{"formula": "YSn", "sg": "P2₁/m", "xc": "rev-vdW-DF2", "average DOS within approximately ±0.4 eV of the Fermi level [states/eV per atom]": 0.570}
{"formula": "ZrTiAs2", "sg": "R3m", "case": "neutral As-on-Zr antisite, 28-atom cell", "xc": "vdW-DF-cx", "average DOS within approximately ±0.4 eV of the Fermi level [states/eV per atom]": 0.387}
{"formula": "Ba2Pt4NiGe3", "sg": "P-4m2", "case": "neutral Ge vacancy (4-fold site), 30-atom cell", "xc": "r2SCAN", "average DOS within approximately ±0.4 eV of the Fermi level [states/eV per atom]": 0.656}
{"formula": "HfPd2Te6", "sg": "P-3m1", "case": "Se substituting for Te (site 2 of 3), 1 in 24", "xc": "r2SCAN", "average DOS within approximately ±0.4 eV of the Fermi level [states/eV per atom]": 0.462}
{"formula": "Ir₃Fe", "sg": "Cmcm", "case": "+1% biaxial strain in the (001) plane", "xc": "N12", "average DOS within approximately ±0.4 eV of the Fermi level [states/eV per atom]": 1.159, "largest on-site spin moment [μ_B]": 2.212}
{"formula": "In₄Al₂N₅As", "sg": "P3m1", "xc": "r2SCAN", "average DOS within approximately ±0.4 eV of the Fermi level [states/eV per atom]": 0.050}
{"formula": "Ti₃PtC₂", "sg": "P6₃/mmc", "xc": "PBEsol", "average DOS within approximately ±0.4 eV of the Fermi level [states/eV per atom]": 0.544}
{"formula": "Ba2IrAgN", "sg": "P4/mmm", "case": "C substituting for N, 1 in 6", "xc": "r2SCAN+D3(BJ)-ATM+SOC", "average DOS within approximately ±0.4 eV of the Fermi level [states/eV per atom]": 0.380}
{"formula": "MgTiCu4In2", "sg": "P4/mmm", "xc": "GAM", "average DOS within approximately ±0.4 eV of the Fermi level [states/eV per atom]": 0.369}
{"formula": "CoAl₆Ge₂", "sg": "P6̄", "xc": "PBEsol", "average DOS within approximately ±0.4 eV of the Fermi level [states/eV per atom]": 0.363}
{"formula": "NiRuAl₃", "sg": "Cmme", "case": "2 + 2 superlattice", "xc": "LDA", "average DOS within approximately ±0.4 eV of the Fermi level [states/eV per atom]": 0.390}
{"formula": "NbB2", "sg": "P-3m1", "case": "V substituting for Nb, 1 in 18", "xc": "GAM", "average DOS within approximately ±0.4 eV of the Fermi level [states/eV per atom]": 0.317}
{"formula": "Sc₇Pd₂Te₂", "sg": "Imm2", "xc": "WC", "average DOS within approximately ±0.4 eV of the Fermi level [states/eV per atom]": 0.995}
{"formula": "ZrPd₂P₂", "sg": "P3̄m1", "xc": "r2SCAN+SOC", "average DOS within approximately ±0.4 eV of the Fermi level [states/eV per atom]": 0.538}
{"formula": "Zr₄Ta₄ZnAu₃", "sg": "I4mm", "xc": "HSE06", "average DOS within approximately ±0.4 eV of the Fermi level [states/eV per atom]": 0.672}
{"formula": "MnCoGe", "sg": "P6₃/mmc", "case": "Mn-site vanadium, 16.7% V", "xc": "r2SCAN", "remark": "doubtful", "average DOS within approximately ±0.4 eV of the Fermi level [states/eV per atom]": 0.624, "electron spin polarization in an energy window around EF [%]": -12.23, "M_tot per cell [μ_B]": 19.36, "largest on-site spin moment [μ_B]": 3.452}